With r2SCAN+rVV10, we obtain for PmTbIn$_{2}$Te$_{4}$ [P2/m] an interband threshold energy E$_{ib}$ of 1.45 eV, a total solar absorptance of an opaque surface of 63 %, a visible light transmission (VLT) through a 10 nm film of 40 %, a width of the hyperbolic region of 0.00 eV and a mean imaginary dielectric constant ε₂ due to interband transitions at wavelengths of 800 to 2500 nm of 0.26. Calculations on LaSF [P-6m2] with r2SCAN shifted to the HSE06 gap yield a computed E$_{onset}$ − E$_{g}$ of 0.03 eV, a photon energy hν at the 10 per micron onset of direct absorption of 3.94 eV, a direct optical absorption coefficient α at λ = 589 nm of 0.00 per μm and a η$_{max}$ of an ideal 0.5 μm thick solar cell (direct transitions only) of 10.3 %.